GaAlP2 in P-4m2 was studied in PBE, where its cell volume V equals 84.47 Å³ and its number of formula units Z equals 1. monoclinic BiCrBr6 in C2 was studied in r²SCAN+U+rVV10, where its unit-cell volume equals 498.9 Å³ and its number of formula units Z equals 2.